{"compound": "Ni3Ga", "space_group": "#139", "system": "under uniaxial strain of +0.75% in the [110] direction", "lab value": "unstrained Ni3Ga (Cu3Au type, Pm-3m): band gap 0 eV (a metal, no gap)", "method": "hybrid DFT (HSE06)", "theoretical band gap E_g [eV]": 0.00}
{"compound": "TiCrSb", "space_group": "Pnma", "method": "mBEEF", "remark": "doubtful", "theoretical band gap E_g [eV]": 0.00}
{"compound": "ordered ZnSe0.75Te0.25", "space_group": "#25", "method": "hybrid DFT (HSE06)", "theoretical band gap E_g [eV]": 2.20}
{"compound": "Sc2SbSe", "space_group": "#166", "system": "(11-20) in-plane biaxial strain of -2.4%", "method": "hybrid DFT (HSE06)", "theoretical band gap E_g [eV]": 0.00}